Crystal; Symmetry; Theory; Result; measured
Co6NiPt; C2/m; DFT (r2SCAN); "shear modulus μ 89.8 GPa; E 236 GPa; Poisson ratio (ν) 0.31; theoretical density 11 g/cm^3; B 212 GPa; universal anisotropy 2.1"; -
Bi3W2SbO12; P1; DFT (r2SCAN); "shear modulus μ 44.4 GPa; E 105 GPa; Poisson ratio (ν) 0.18; theoretical density 8.69 g/cm^3; B 54.2 GPa; universal anisotropy 1.1"; -
Mg4MnRh6P6; Im-3m; DFT (PBEsol); "shear modulus μ 89 GPa; E 224 GPa"; -
Bi2Ge3Te6; R3m; r2SCAN+rVV10; "shear modulus μ 21.5 GPa; E 52.8 GPa; Poisson ratio (ν) 0.23; theoretical density 6.93 g/cm^3; B 30.2 GPa; universal anisotropy 1.8"; density = 7.15 g/cm³ (directly measured density)
Ba4Ir2O9; P-3m1; DFT (r2SCAN); "shear modulus μ 51 GPa; E 129 GPa"; -
La2RhCuGe2; P-6m2; DFT (r2SCAN); "shear modulus μ 26.7 GPa; E 73.0 GPa; Poisson ratio (ν) 0.37; theoretical density 7.29 g/cm^3; B 88.8 GPa; universal anisotropy 0.34"; -
Zr6RuBi2; P-62m; DFT (r2SCAN); "shear modulus μ 55 GPa; E 142 GPa"; -
Ni2ZnB; C2/m; DFT (r2SCAN); "shear modulus μ 75.1 GPa; E 199 GPa; Poisson ratio (ν) 0.33; theoretical density 8.15 g/cm^3; B 191 GPa; universal anisotropy 1.3"; -
Sb2Se2S; R-3m; r2SCAN+rVV10; "shear modulus μ 23 GPa; E 56 GPa"; -
Zr3PdPt2Zn2Al; Amm2; DFT (r2SCAN); "shear modulus μ 55.4 GPa; E 148 GPa; Poisson ratio (ν) 0.34; theoretical density 9.82 g/cm^3; B 154 GPa; universal anisotropy 0.87"; -
Mn3CoSi; P213; DFT (r2SCAN); "shear modulus μ 87.3 GPa; E 214 GPa; Poisson ratio (ν) 0.23; theoretical density 6.76 g/cm^3; B 131 GPa; universal anisotropy 0.01"; -
SrAl4Se7; Pmn21; r2SCAN+rVV10; "shear modulus μ 11.5 GPa; E 29.5 GPa; Poisson ratio (ν) 0.29; theoretical density 3.95 g/cm^3; B 23.1 GPa; universal anisotropy 1.7"; -